Calculated properties

At the HSE06 + SOC level, mobile electrons in hexagonal magnesium tin oxide (Mg2Sn3O8) (P63mc) shows a thermopower S with 1e+18 carriers/cm³ at 900 K of -487 uV/K, a thermopower S with 1e+19 carriers/cm³ at 900 K of -292 uV/K and a thermopower S with 1e+20 carriers/cm³ at 900 K of -120 uV/K.

At the HSE06 + SOC level, p-type carriers in cubic gold cadmium antimonide (AuCdSb) (F-43m) shows a thermopower S with 1e+18 carriers/cm³ at 900 K of 7 uV/K, a thermopower S with 1e+19 carriers/cm³ at 900 K of 7 uV/K, a thermopower S with 1e+20 carriers/cm³ at 900 K of 7 uV/K and a thermopower S with 1e+21 carriers/cm³ at 900 K of 9 uV/K.

According to r2SCAN + SOC, holes in AgZn2GaSe4 (Pm) (remark: The undoped crystal's own electrons and holes change the coefficient by 10 μV/K or more up to 10¹⁹ per cm³ at 300 K, up to 10²⁰ at 600 K and up to 10²⁰ at 900 K, and the second set's often at heavier doping and lower temperature too. Those values, of which some even have their sign reversed, hang on the gap, and on giving electrons and holes the same relaxation time. r2SCAN usually makes a gap too narrow. HSE06 gives these bands a gap of 0.53 eV) has a thermopower S with 1e+18 carriers/cm³ at 900 K of -61 uV/K, a thermopower S with 1e+19 carriers/cm³ at 900 K of -34 uV/K, a thermopower S with 1e+20 carriers/cm³ at 900 K of 152 uV/K and a thermopower S with 1e+21 carriers/cm³ at 900 K of 97 uV/K.

At the r2SCAN + SOC level, mobile electrons in tetragonal rubidium titanium fluoride (Rb3TiF7) (P4/mbm) (remark: The electrons are so heavy that they may hop rather than move in bands, which the calculation assumes) shows a thermopower S with 1e+18 carriers/cm³ at 900 K of -892 uV/K, a thermopower S with 1e+19 carriers/cm³ at 900 K of -693 uV/K, a thermopower S with 1e+20 carriers/cm³ at 900 K of -495 uV/K and a thermopower S with 1e+21 carriers/cm³ at 900 K of -294 uV/K.